First-principles data

Na2Ca(O2)2 (space group Fddd, No. 70)
functional: HSE
net magnetic moment: 0.00 μB/formula unit

BPO4 (boron phosphate) (space group P-43n, No. 218)
functional: r²SCAN
magnetic moment per formula unit: 0.00 μB

MnFePdNi (space group P4mm, No. 99)
functional: r²SCAN
remark: another spin order may be lower
magnetic moment: 8.13 μB per formula unit

Hf2ZrCrN2 (space group Amm2, No. 38)
functional: r²SCAN
remark: another spin order may be lower
total magnetic moment: 1.58 μB per formula unit

LiNi2Sn (space group Fm-3m)
functional: r²SCAN+rVV10
total spin moment: 0.00 μB/formula unit

MnBi2FeO6 (space group R-3, No. 148)
functional: LAK
remark: another spin order may be lower
net moment: 7.33 μB per formula unit

Tl3NbS4 (space group Fdd2, No. 43)
functional: r²SCAN+rVV10
magnetic moment: 0.00 μB/formula unit

Ir3ZnB2 (space group I-4m2, No. 119)
functional: r²SCAN
magnetic moment per formula unit: 0.00 μB

BaCd2Ge2 (space group I4/mmm, No. 139)
functional: r²SCAN
net magnetic moment: 0.00 μB/formula unit

NaLi2CrO4 (space group I-42m, No. 121)
functional: WC
remark: other calculations of this phase find no net moment
total spin moment per formula unit: 1.00 μB

Mg2RhPt (space group Fm-3m, No. 225)
functional: GGA-PBEsol
magnetic moment: 0.00 μB per formula unit

Tc3Ni (space group P63/mmc, No. 194)
functional: r²SCAN
magnetic moment: 0.00 μB/formula unit